crystal & space group & theory & remark & conductivity-to-relaxation-time ratio (undoped, a direction, 300 K) [×10¹⁸ per Ω m s] & conductivity-to-relaxation-time ratio (undoped, a direction, 600 K) [×10¹⁸ per Ω m s] & conductivity-to-relaxation-time ratio (undoped, a direction, 900 K) [×10¹⁸ per Ω m s] & relaxation-time-normalized electrical conductivity of the undoped crystal parallel to the c axis at 300 K [×10¹⁸ per Ω m s] & relaxation-time-normalized electrical conductivity of the undoped crystal parallel to the c axis at 600 K [×10¹⁸ per Ω m s] & relaxation-time-normalized electrical conductivity of the undoped crystal parallel to the c axis at 900 K [×10¹⁸ per Ω m s] \\
\hline
Cu2Mg2Ba3Sb4 & #164 & r2SCAN with spin–orbit coupling & The undoped crystal's own electrons and holes change the coefficient by 10 μV/K or more up to 10¹⁹ per cm³ at 600 K and up to 10¹⁹ at 900 K, and the second set's often at heavier doping and lower temperature too. Those values hang on the gap, and on giving electrons and holes the same relaxation time. r2SCAN usually makes a gap too narrow. HSE06 gives these bands a gap of 0.56 eV & 0.016 & 0.59 & 2.4 & 0.0020 & 0.046 & 0.14 \\